Computed values

- Ba<sub>2</sub>PdSi<sub>3</sub> [Pmm2]: r2SCAN+rVV10 volume of the conventional unit cell (Z = 1) 152.6 Å³
- Mn<sub>2</sub>Ir<sub>4</sub>GaAl [P4/mmm]: r2SCAN+rVV10 volume of the conventional unit cell 108.9 Å³, number of formula units Z 1, volume per atom 13.61 Å³